Calculated properties

Ce2SiO4Se (Pbcm) was studied in r²SCAN+U, where its heat of formation equals -3.38 eV per atom. Within r²SCAN shifted to the HSE06 gap, Li6AsP (P-6m2, #187) is found to have an ordinary index n_o at 589 nm (E ⊥ c) of 2.77 and a c-axis refractive index at 589 nm of 2.87. Within r2SCAN meta-GGA, delta-FeAl3Si2(001) (Pbcn, #60) (Al termination above Al and Si and, on the other side, Al termination above Si) is found to have an average surface energy of the two slab faces of 1.43 J/m^2 and a tensile surface stress averaged over both faces and all in-plane directions of 2.2 N/m. Within r2SCAN meta-GGA, Hf4PS5 (C2/m, #12) is found to have a Hf–S nearest-neighbor distance of 2.52 Å and a Hf–P nearest-neighbor distance of 2.53 Å. ScHf3Ru4 (Pmmm, #47) was studied in r2SCAN meta-GGA, where its plasma frequency ω_p equals 4.95 eV, its RMS Fermi velocity equals 8.44 ×10⁵ m/s, its λ × ρ_0 equals 17.5 ×10⁻¹⁶ Ω m², its minimum plasma frequency equals 4.59 eV, its largest principal plasma frequency equals 5.19 eV and its ρλ product along the best axis equals 15.3 ×10⁻¹⁶ Ω m². Within r²SCAN shifted to the HSE06 gap + SOC, Ca2ZnBiAs (P21/m) is found to have a n_b(589 nm) of 3.74, a refractive index along c* at a wavelength of 589 nm of 3.63 and a RI at 589 nm (along a) of 4.43. Within r2SCAN meta-GGA, SrLaZn4 (P6/mmm, #191) is found to have an imaginary part of the dielectric constant due to interband transitions at 3 eV of 6.9 and an imaginary part of the dielectric constant due to interband transitions at 5 eV of 7.0. As_Te in Mg2TeSe (R3m, #160) was studied in the study of a defect (r²SCAN+rVV10, along one configuration coordinate), where its FWHM of the defect emission band at 300 K equals 0.36 eV and its defect electron-phonon coupling strength (Huang-Rhys S) equals 14.0.